{"formula": "MgBr2(0001) (P-3m1) covered by Na2O(111) (Fm-3m)", "xc": "r2SCAN+rVV10", "work of separation W_sep [J/m^2]": 0.205, "shortest interatomic distance across the interface [angstrom]": 3.39, "interface dipole barrier [eV]": -0.0263}
{"formula": "Ca(100) (Fm-3m) covered by YMg(100) (Pm-3m)", "xc": "r2SCAN+rVV10", "work of separation W_sep [J/m^2]": 1.59, "shortest interatomic distance across the interface [angstrom]": 3.39, "ΔΦ (YMg relative to Ca) [eV]": 0.761}